DFT results

| Compound | Symmetry | Case | Method | Upper cut-off frequency enclosing 50% of the integrated spectral thermal conductivity κ(ω) for 100 nm grains [cm⁻¹] | Upper cut-off frequency enclosing 90% of the integrated spectral thermal conductivity κ(ω) for 100 nm grains [cm⁻¹] |
|---|---|---|---|---|---|
| barium cyanate | #167 | 300 K | r²SCAN | 44 | 109 |
| Ga2MgI8 | #12 | 300 K | r²SCAN+rVV10 | 24 | 66 |
| iridium(III) bromide | #12 | 600 K | r²SCAN+rVV10 | 44 | 97 |
| scheelite lutetium orthovanadate | - | 600 K | r²SCAN | 78 | 373 |
| CoCa6N5 | #193 | 600 K | r²SCAN | 91 | 228 |
| ScGdS3 | #62 | 300 K | r²SCAN | 65 | 250 |
| Al10Ba3GeO20 | #12 | 600 K | r²SCAN | 82 | 459 |
| Cd2P3Cl | C2/c | at 300 K | r²SCAN | 47 | 231 |